DFT results

r2SCAN with HSE06 band edges run on monoclinic Rb₄ThMo₄O₁₆ (#15), Y on the Th site finished: no. of unpaired electrons for defect charge +1 = 0.00, no. of unpaired electrons for defect charge 0 = 1, no. of unpaired electrons for defect charge -1 = 0.00
r2SCAN run on tetragonal Cu₂BeSnSe₄ (#82) finished: Cu 3d orbital occupancy per atom = 9.8, band center ε_3d − E_VBM of occupied Cu states = -1.82 eV, Sn 5s orbital occupancy per atom = 1.3, band center ε_5s − E_VBM of occupied Sn states = -8.38 eV, Sn 5p orbital occupancy per atom = 2.0, Se 4p orbital occupancy per atom = 4.6